At the r²SCAN level, Y5PtIn2 (Pbam) shows an energy above hull (E$_{hull}$) of 38 meV per atom, a cohesive energy of 4.59 eV atom⁻¹, a density of states at the Fermi level of 0.75 per eV per atom, a band value of the electronic specific heat coefficient of 14.16 mJ/(mol K²), a crystallographic density D$_x$ of 6.54 g/cc and a DFT+SOC formation energy of -0.706 eV atom⁻¹.
According to r2SCAN+rVV10, Sm$_2$SiCl$_2$ (P-3m1, no. 164) has an energy above hull (E$_{hull}$) of 15 meV per atom, a density of states at the Fermi level of 0.05 per eV per atom, a band value of the electronic specific heat coefficient of 0.60 mJ/(mol K²) and a crystallographic density D$_x$ of 4.86 g/cc.
At the r²SCAN level, KBaHg$_6$ (P-6m2, no. 187) shows an energy above hull (E$_{hull}$) of 17 meV per atom, a cohesive energy of 1.08 eV atom⁻¹, a density of states at the Fermi level of 0.51 per eV per atom, a band value of the electronic specific heat coefficient of 9.68 mJ/(mol K²), a crystallographic density D$_x$ of 9.54 g/cc and a DFT+SOC formation energy of -0.378 eV atom⁻¹.
At the r²SCAN level, Y$_8$Ru$_3$Pt$_2$ (Cmmm, no. 65) shows an energy above hull (E$_{hull}$) of 23 meV per atom, a cohesive energy of 5.48 eV atom⁻¹, a density of states at the Fermi level of 0.52 per eV per atom, a band value of the electronic specific heat coefficient of 16.0 mJ/(mol K²), a crystallographic density D$_x$ of 7.34 g/cc and a DFT+SOC formation energy of -0.614 eV atom⁻¹.
According to r²SCAN, Ce$_2$ReN$_3$ (Immm, no. 71) has an energy above hull (E$_{hull}$) of 0.0 meV per atom, a cohesive energy of 6.30 eV atom⁻¹, a density of states at the Fermi level of 0.56 per eV per atom, a band value of the electronic specific heat coefficient of 7.92 mJ/(mol K²), a crystallographic density D$_x$ of 10 g/cc and a DFT+SOC formation energy of -1.327 eV atom⁻¹.
According to r2SCAN+rVV10, IrBi₄Br₂ (C2/m) has an energy above hull (E$_{hull}$) of 56 meV per atom, a cohesive energy of 3.26 eV atom⁻¹, a density of states at the Fermi level of 0.07 per eV per atom, a band value of the electronic specific heat coefficient of 1.12 mJ/(mol K²), a crystallographic density D$_x$ of 8.96 g/cc and a DFT+SOC formation energy of -0.252 eV atom⁻¹.
According to r2SCAN+rVV10, CoZnSb6 (C2/m) has an energy above hull (E$_{hull}$) of 111 meV per atom, a cohesive energy of 2.92 eV atom⁻¹, a density of states at the Fermi level of 0.37 per eV per atom, a band value of the electronic specific heat coefficient of 7.04 mJ/(mol K²), a crystallographic density D$_x$ of 6.99 g/cc and a DFT+SOC formation energy of 0.015 eV atom⁻¹.
At the r²SCAN level, Mo$_2$Ni$_3$Pt$_3$ (Immm, no. 71) shows an energy above hull (E$_{hull}$) of 86 meV per atom, a cohesive energy of 5.44 eV atom⁻¹, a density of states at the Fermi level of 0.80 per eV per atom, a band value of the electronic specific heat coefficient of 15.04 mJ/(mol K²), a crystallographic density D$_x$ of 14.56 g/cc and a DFT+SOC formation energy of -0.152 eV atom⁻¹.
According to r²SCAN, MgZr$_2$Co$_2$ (Immm, no. 71) has an energy above hull (E$_{hull}$) of 144 meV per atom, a cohesive energy of 4.62 eV atom⁻¹, a density of states at the Fermi level of 0.57 per eV per atom, a band value of the electronic specific heat coefficient of 6.65 mJ/(mol K²) and a crystallographic density D$_x$ of 6.36 g/cc.
According to r²SCAN, SrCu$_2$Au$_{10}$ (Fmmm, no. 69) has an energy above hull (E$_{hull}$) of 14 meV per atom, a cohesive energy of 3.60 eV atom⁻¹, a density of states at the Fermi level of 0.24 per eV per atom, a band value of the electronic specific heat coefficient of 7.3 mJ/(mol K²), a crystallographic density D$_x$ of 15.27 g/cc and a DFT+SOC formation energy of -0.229 eV atom⁻¹.
According to r²SCAN, La$_2$Al$_2$Ge$_3$ (C2/m, no. 12) has an energy above hull (E$_{hull}$) of 17 meV per atom, a cohesive energy of 4.50 eV atom⁻¹, a density of states at the Fermi level of 0.50 per eV per atom, a band value of the electronic specific heat coefficient of 8.19 mJ/(mol K²) and a crystallographic density D$_x$ of 5.46 g/cc.
At the r²SCAN level, ZrMoN (P4/nmm, no. 129) shows an energy above hull (E$_{hull}$) of 27 meV per atom, a cohesive energy of 6.65 eV atom⁻¹, a density of states at the Fermi level of 0.39 per eV per atom, a band value of the electronic specific heat coefficient of 2.73 mJ/(mol K²) and a crystallographic density D$_x$ of 8.27 g/cc.
According to r²SCAN, MgAg$_4$Zn$_3$ (Pmm2, no. 25) has an energy above hull (E$_{hull}$) of 53 meV per atom, a cohesive energy of 2.24 eV atom⁻¹, a density of states at the Fermi level of 0.26 per eV per atom, a band value of the electronic specific heat coefficient of 4.80 mJ/(mol K²) and a crystallographic density D$_x$ of 8.33 g/cc.
At the r²SCAN level, Mg6HgPb2 (P-62m) shows an energy above hull (E$_{hull}$) of 31 meV per atom, a cohesive energy of 1.98 eV atom⁻¹, a density of states at the Fermi level of 0.20 per eV per atom, a band value of the electronic specific heat coefficient of 4.23 mJ/(mol K²), a crystallographic density D$_x$ of 6.02 g/cc and a DFT+SOC formation energy of -0.190 eV atom⁻¹.
According to r²SCAN, HfCrAl (Amm2, no. 38) has an energy above hull (E$_{hull}$) of 65 meV per atom, a cohesive energy of 4.73 eV atom⁻¹, a density of states at the Fermi level of 0.66 per eV per atom, a band value of the electronic specific heat coefficient of 4.68 mJ/(mol K²), a crystallographic density D$_x$ of 8.41 g/cc and a DFT+SOC formation energy of -0.253 eV atom⁻¹.
At the r²SCAN level, ZrTi$_2$Al$_5$ (I4/mmm, no. 139) shows an energy above hull (E$_{hull}$) of 7 meV per atom, a cohesive energy of 4.64 eV atom⁻¹, a density of states at the Fermi level of 0.52 per eV per atom, a band value of the electronic specific heat coefficient of 9.76 mJ/(mol K²) and a crystallographic density D$_x$ of 4.02 g/cc.
According to r²SCAN, Ti4Fe (I4/m) has an energy above hull (E$_{hull}$) of 42 meV per atom, a cohesive energy of 4.73 eV atom⁻¹, a density of states at the Fermi level of 1.12 per eV per atom, a band value of the electronic specific heat coefficient of 13.25 mJ/(mol K²) and a crystallographic density D$_x$ of 5.29 g/cc.
According to r²SCAN, YScPtAu (F-43m) has an energy above hull (E$_{hull}$) of 92 meV per atom, a cohesive energy of 5.36 eV atom⁻¹, a density of states at the Fermi level of 0.65 per eV per atom, a band value of the electronic specific heat coefficient of 6.12 mJ/(mol K²), a crystallographic density D$_x$ of 10.73 g/cc and a DFT+SOC formation energy of -1.048 eV atom⁻¹.
According to r2SCAN+rVV10, Y$_2$SbAs (R-3m, no. 166) has an energy above hull (E$_{hull}$) of 21 meV per atom, a cohesive energy of 5.23 eV atom⁻¹, a density of states at the Fermi level of 0.11 per eV per atom, a band value of the electronic specific heat coefficient of 1.04 mJ/(mol K²), a crystallographic density D$_x$ of 5.78 g/cc and a DFT+SOC formation energy of -1.599 eV atom⁻¹.
At the r²SCAN level, ZrNb2V9 (R-3m) shows an energy above hull (E$_{hull}$) of 104 meV per atom, a cohesive energy of 4.98 eV atom⁻¹, a density of states at the Fermi level of 1.16 per eV per atom, a band value of the electronic specific heat coefficient of 32.8 mJ/(mol K²) and a crystallographic density D$_x$ of 6.65 g/cc.
According to r²SCAN, NdNi₂Al₃ (P6/mmm) has an energy above hull (E$_{hull}$) of 28 meV per atom, a density of states at the Fermi level of 0.56 per eV per atom, a band value of the electronic specific heat coefficient of 7.86 mJ/(mol K²) and a crystallographic density D$_x$ of 5.81 g/cc.
At the r²SCAN level, Ba$_2$In$_7$Al (P-4m2, no. 115) shows an energy above hull (E$_{hull}$) of 17 meV per atom, a cohesive energy of 2.91 eV atom⁻¹, a density of states at the Fermi level of 0.22 per eV per atom, a band value of the electronic specific heat coefficient of 5.2 mJ/(mol K²) and a crystallographic density D$_x$ of 6.23 g/cc.
According to r2SCAN+rVV10, La$_6$P$_5$Se (C2/m, no. 12) has an energy above hull (E$_{hull}$) of 0.0 meV per atom, a cohesive energy of 5.76 eV atom⁻¹, a density of states at the Fermi level of 0.20 per eV per atom, a band value of the electronic specific heat coefficient of 5.8 mJ/(mol K²) and a crystallographic density D$_x$ of 5.33 g/cc.
According to r²SCAN, HfTiCoIr (F-43m, no. 216) has an energy above hull (E$_{hull}$) of 30 meV per atom, a cohesive energy of 6.43 eV atom⁻¹, a density of states at the Fermi level of 0.57 per eV per atom, a band value of the electronic specific heat coefficient of 5.40 mJ/(mol K²), a crystallographic density D$_x$ of 12.71 g/cc and a DFT+SOC formation energy of -0.716 eV atom⁻¹.